Compound & Space group & System & Theory & Result & experiment \\
\hline
ZrCo3Al2 & P4/mmm & - & r2SCAN meta-GGA & energy above the convex hull 139 meV/atom; cohesive energy per atom 4.89 eV/atom; density of states at the Fermi level 0.38 per eV per atom; bare Sommerfeld coefficient 5.34 mJ/(mol K²); ρ$_{calc}$ 6.77 g/cm³ & - \\
Rh$_2$Bi$_3$ & P6$_3$/mmc & - & r2SCAN meta-GGA & energy above the convex hull 99 meV/atom; cohesive energy per atom 3.66 eV/atom; density of states at the Fermi level 0.55 per eV per atom; bare Sommerfeld coefficient 6.45 mJ/(mol K²); ρ$_{calc}$ 11.82 g/cm³; formation energy E$_f$ calculated with spin–orbit coupling (SOC) -0.046 eV/atom & - \\
hexagonal close-packed Ba & - & input structure: Cmcm, No. 63 & PET-OMAD-S (machine-learned potential) & S(298.15 K) 63.89 J/(mol K) & Ba (bcc, Im-3m): standard entropy 62.8 J/(mol K) (298 K) \\
Nb$_3$SiN(110) & Cmcm & 6.3 Å slab & PBEsol+DMFT & Sommerfeld constant 10.100 mJ/(mol K²) & - \\
CrAsTe & Pca21 & - & r2SCAN meta-GGA & vib. entropy (50 K) 9.0 J/(mol K); vib. entropy (100 K) 32.4 J/(mol K); vib. entropy (200 K) 72.3 J/(mol K); vib. entropy (298 K) 99.6 J/(mol K); vib. entropy (600 K) 150.0 J/(mol K); vib. entropy (1000 K) 188.1 J/(mol K) & - \\
Cu$_2$SiS$_3$ & Cmc2$_1$ & - & r2SCAN meta-GGA & vib. entropy (50 K) 16.8 J/(mol K); vib. entropy (100 K) 52.2 J/(mol K); vib. entropy (200 K) 117.6 J/(mol K); vib. entropy (298 K) 166.2 J/(mol K); vib. entropy (600 K) 263.4 J/(mol K); vib. entropy (1000 K) 337.8 J/(mol K) & - \\
BiCuNi$_2$O$_6$ & Pnnm & - & PET-OMat, harmonic, on a structure that the potential relaxed and DFT didn't & MLIP ratio of the top to the bottom of the first phonon gap (1 if gapless) 1.04; vibrational zero-point energy calculated with a machine learning force field 61.1 meV/atom; vibrational entropy at 298 K by a learned potential 206 J/(mol K) & - \\
CaCu$_2$Al$_5$ & Immm & - & r2SCAN meta-GGA & energy above the convex hull 0.0 meV/atom; cohesive energy per atom 3.80 eV/atom; density of states at the Fermi level 0.25 per eV per atom; bare Sommerfeld coefficient 4.72 mJ/(mol K²); ρ$_{calc}$ 3.66 g/cm³ & - \\